DFT results

Q: What does PBEsol give for orthorhombic ruthenium ditelluride?
A: The unit cell volume (Z = 2) is 135.0 Å³ and the volume per atom is 22.50 Å³.

Q: What does PBEsol give for Ba3LaTa4Ir4 [I4mm, no. 107]?
A: The unit cell volume (24 atoms) is 599.8 Å³.

Task: estimate the LDA result for Al2SeSCl2 [Pm, no. 6].
Answer: unit cell volume (6 atoms) 139.9 Å³

Q: What does GFN1-xTB (tight binding) give for SiGe7 [Amm2, no. 38]?
A: The unit cell volume is 402.6 Å³ and the number of formula units Z is 2.

Task: estimate the r2SCAN+rVV10 result for Rb3U2TiTe6 [C2/m, no. 12].
Answer: unit cell volume (Z = 2) 873.6 Å³

Task: estimate the LDA result for antimony oxychloride [P4/nmm, no. 129].
Answer: unit cell volume 100.8 Å³ and number of atoms in the cell 6

Q: What does PBEsol give for Sr2ZnN2 [I4/mmm, no. 139]?
A: The unit cell volume (10 atoms) is 186.1 Å³.

Q: What does r2SCAN give for manganese sulfide [Cmc21, no. 36]?
A: The unit cell volume is 171.2 Å³ and the number of atoms in the cell is 8.

Q: What does r2SCAN give for AgZn2AlO4 [I-42m, no. 121]?
A: The unit cell volume is 194.5 Å³ and the number of formula units Z is 2.

Task: estimate the MACE-MPA-0+D3(BJ) (machine-learned potential) result for tantalum pentoxide [Cmmm, no. 65].
Answer: unit cell volume (Z = 2) 196.7 Å³

Task: estimate the r2SCAN result for NaZr2CO2 [P-3m1, no. 164].
Answer: unit cell volume 75.48 Å³, number of formula units Z 1 and volume per atom 12.58 Å³

Task: estimate the r2SCAN+rVV10 result for SnP2S6 [R3, no. 146].
Answer: unit cell volume (hexagonal axes) 610.7 Å³ and number of atoms in the cell 27

Q: What does PBEsol give for Cu2Hg2In2TeS5 [P1, no. 1]?
A: The unit cell volume is 283.3 Å³, the number of formula units Z is 1 and the volume per atom is 23.61 Å³.

Q: What does PET-OMAD-S (machine-learned potential) give for TaRuRhGa [I-4m2, no. 119]?
A: The unit cell volume is 115.7 Å³, the number of atoms in the cell is 8 and the volume per atom is 14.46 Å³.

Q: What does HSE06 give for spinel titanium disulfide?
A: The unit cell volume (48 atoms) is 938.8 Å³ and the volume per atom is 19.56 Å³.

Q: What does optB88-vdW give for palladium?
A: The unit cell volume (4 atoms) is 61.73 Å³.